Compound, Symmetry, Theory, Result
Au₄Ag₃Pt, "I4/mmm, No. 139", r2SCAN meta-GGA, shortest Ag–Au bond length 2.86 Å; shortest Pt–Au bond length 2.86 Å
Au₅Ba₈, "C2/m, No. 12", r2SCAN meta-GGA, shortest Ba–Au bond length 3.23 Å
NiRbCsI₄, "P2₁/m, No. 11", r2SCAN+U+rVV10, shortest Ni–I bond length 2.58 Å; shortest Rb–I bond length 3.68 Å; shortest Cs–I bond length 3.86 Å
BaAuAl2Ge, I4mm, r2SCAN meta-GGA, shortest Au–Al bond length 2.56 Å; shortest Al–Ge bond length 2.74 Å; shortest Ba–Ge bond length 3.37 Å
YCoAl11, C2/m, r2SCAN meta-GGA, shortest Co–Al bond length 2.53 Å; shortest Al–Al distance 2.55 Å; shortest Y–Al bond length 3.22 Å
NiInB₂O₆, "P1̄, No. 2", r2SCAN+U, shortest B–O bond length 1.36 Å; shortest Ni–O bond length 1.91 Å; shortest In–O bond length 2.13 Å
C12H18Br2N2O2, P-1, r2SCAN+rVV10, shortest H–O bond length 0.97 Å; shortest C–H bond length 1.08 Å; shortest C–N bond length 1.34 Å; shortest C–C distance 1.38 Å; shortest H–Br bond length 2.28 Å
Zr₂Te₃, "C2/m, No. 12", r2SCAN+rVV10, shortest Zr–Te bond length 2.87 Å
Li4Ce3Ge4, Immm, r2SCAN meta-GGA, shortest Ge–Ge distance 2.52 Å; shortest Li–Li distance 2.61 Å; shortest Li–Ge bond length 2.66 Å; shortest Ce–Ge bond length 3.12 Å; shortest Li–Ce bond length 3.13 Å
GaZn₃Ir₂, "C2/c, No. 15", r2SCAN meta-GGA, shortest Ir–Ga bond length 2.50 Å; shortest Ir–Zn bond length 2.53 Å
GaPt₃Ac₂Si₄, "P4̄m2, No. 115", r2SCAN meta-GGA, shortest Pt–Si bond length 2.48 Å; shortest Ga–Si bond length 2.58 Å; shortest Ac–Si bond length 3.32 Å
CuYPbSe₂S, "Cmcm, No. 63", r2SCAN meta-GGA, shortest Cu–S bond length 2.39 Å; shortest Cu–Se bond length 2.46 Å; shortest Y–S bond length 2.74 Å; shortest Pb–S bond length 3.07 Å